Q: What does r2SCAN+D4 give for As2O3 (space group Fdd2)?
A: The energy relative to competing phases is 20 meV/atom.

Task: estimate the r2SCAN+D4 result for ZnSbAs (space group Pna21).
Answer: energy relative to competing phases 1 meV/atom

Task: estimate the r²SCAN result for europium tantalate (space group I41/a).
Answer: energy relative to competing phases 15 meV/atom

Task: estimate the GGA-PBE result for YPt4Si2 (space group P42/mnm).
Answer: energy relative to competing phases 28 meV/atom